Computed values

tetragonal Nb₁₄VW (P4/mmm, no. 123) was studied in r²SCAN, where its energy above hull equals 19 meV/atom, its cohesive energy equals 6.41 eV/atom, its states at Fermi level equals 1.14 per eV per atom, its unenhanced Sommerfeld coefficient equals 43.0 mJ/(mol K²), its density equals 9.02 g/cm³ and its formation energy with spin-orbit coupling equals 0.005 eV/atom.